{"compound": "rhombohedral LaAlO3(01-12) on a trigonal CaMg2As2(0001) substrate", "method": "r²SCAN+rVV10", "shortest distance across [Å]": 1.93}
{"compound": "Pa-3 PdSb2(110) on Immm RbO(011)", "method": "r²SCAN+rVV10", "shortest distance across [Å]": 3.37, "interface dipole [eV]": 2.79}
{"compound": "Pmmn RuB2(110) on Aem2 Bi2TeO5(100)", "method": "r²SCAN+rVV10", "shortest distance across [Å]": 1.36, "interface dipole [eV]": 1.40}
{"compound": "wurtz-kesterite Ag2ZnSiS4(010) on a cubic Si(111) substrate", "method": "r²SCAN+rVV10", "shortest distance across [Å]": 2.29}